DFT results

compound	symmetry	case	method	remark	result
Na$_{5}$Al(PO$_{4}$)$_{2}$F$_{2}$	P-3	-	r2SCAN	-	splitting of the top two valence bands 0.01 eV
CaNiPt3O8	R-3m	at 300 K	r²SCAN+U	-	median phonon group velocity (heat-carrying modes, minimum-κ direction) 1.4 km s⁻¹; median relaxation time of heat-carrying phonons along the lowest-κ direction 44 ps
strontium ruthenium mercury oxide (Sr$_{2}$RuHgO$_{6}$)	C2/m	-	r2SCAN	-	ρ 6.847 g/cm³; average nearest-neighbor distance 2.064 angstrom; lattice constant a 9.992 angstrom; b-axis length 5.634 angstrom; lattice parameter c 5.801 angstrom; conventional unit cell angle β 121.7 deg
Mo	Im-3m	-	r2SCAN	-	Mo 4d PDOS per atom integrated over occupied states 5.1; centre of gravity of the occupied Mo 4d states with respect to the Fermi energy -2.99 eV
Ga$_{2}$Te$_{2}$Se	Cc	-	r²SCAN+rVV10 and r²SCAN	-	frequency of the strongest IR mode 190 cm^-1; highest infrared intensity among the vibrational modes 223 km/mol; summed IR intensity ΣI_IR 931 km/mol; largest ω$_{LO}$ among the polar modes 251 cm^-1
mercury indium telluride (HgIn$_{2}$Te$_{4}$)	P-42m	(001)-oriented surface	r²SCAN+rVV10	-	surface ionization potential (IP) 5.04 eV
Hf$_{5}$Ga$_{3}$ on silicon (110)	-	-	r2SCAN	-	interfacial energy -0.28 J/m2
ordered Ba$_{1.5}$Sr$_{0.5}$ScTaO$_{6}$	P2$_{1}$/m	-	r2SCAN	-	heat of formation -3.50 eV atom⁻¹
Mg-In-Bi compound Mg$_{4}$In$_{7}$Bi	C2/m	-	r2SCAN	-	CIELAB lightness L* 93; CIELAB a* 0.00; CIELAB b* -1; C* (CIELAB color) 1
K$_{2}$NaPO$_{4}$	I-4	-	r2SCAN	-	electron effective mass m* 0.51 mₑ
SrRuRhP2	I-4m2	-	PBEsol	-	min. optical phonon freq. at Γ (imag. as negative) 95.60 cm^-1
silver (001) deposited on ilmenite-structured zinc metatitanate (10−14)	-	-	r²SCAN+rVV10	this method failed a lab check: a work of adhesion's change between two substrates	work of interfacial separation per unit area 0.81 J/m2; W$_{ad}$ (capped at 2γ_metal) 0.81 J/m2; contact angle 112 deg
KH$_{4}$C$_{2}$PO$_{6}$	P2$_{1}$	mobile electrons	r²SCAN + SOC	The electrons are so heavy that they may hop rather than move in bands, which the calculation assumes	Seebeck coefficient (1e+18 cm⁻³ doping, 900 K) -807 μV/K; Seebeck coefficient (1e+19 cm⁻³ doping, 900 K) -609 μV/K; Seebeck coefficient (1e+20 cm⁻³ doping, 900 K) -410 μV/K; Seebeck coefficient (1e+21 cm⁻³ doping, 900 K) -206 μV/K
Sc-Ru-Zn compound Sc$_{2}$RuZn$_{3}$	R-3m	(0001)-oriented surface, Sc termination above Ru and, on the other side, 3 Zn termination above Sc	r2SCAN	-	average surface formation energy 1.76 J/m2; mean surface stress (f$_{xx}$ + f$_{yy}$)/2 (tension positive) 1.8 N/m
UTe2Cl2	C2/m	-	r²SCAN+rVV10 shifted to the HSE06 gap	-	refractive index at 52° from [001] at a wavelength of 589 nm 2.11; n$_{b}$(589 nm) 2.59; refractive index at 589 nm for light polarized at 28° to a 3.98
U-Cu-Bi compound U$_{2}$Cu$_{4}$Bi$_{5}$	I4/mmm	-	r2SCAN	not the ground state	calculated band-gap energy 0.00 eV